compound & space group & functional & result \\
\hline
CrAl$_4$ & I4/m, no. 87 & r²SCAN & cell volume (10 atoms) 150.4 Å³; volume per atom 15.04 Å³ \\
magnesium gallate & R3m, no. 160 & PBEsol & cell volume V (hexagonal axes, 42 atoms) 433.2 Å³ \\
MgCd$_3$O$_4$ & P$\bar{4}$3m, no. 215 & MACE-MPA-0 (machine-learned potential) & unit cell volume 125.2 Å³; number of formula units Z 1; volume per atom 15.65 Å³ \\
LaSb$_2$O$_4$Cl & P4/mmm, no. 123 & N12 & conventional cell volume 130.4 Å³; number of atoms in the cell 8 \\